Calculated properties

SrZrTeO6 (P-31c), calculated at 300 K
functional: r²SCAN
frequency at which the normalised accumulated lattice thermal conductivity for 100 nm crystallites reaches 50%: 69 1/cm
frequency at which the normalised accumulated lattice thermal conductivity for 100 nm crystallites reaches 90%: 222 1/cm

AgNi2VS4 (P-42m), calculated at 300 K
functional: r²SCAN
frequency at which the normalised accumulated lattice thermal conductivity for 100 nm crystallites reaches 50%: 35 1/cm
frequency at which the normalised accumulated lattice thermal conductivity for 100 nm crystallites reaches 90%: 96 1/cm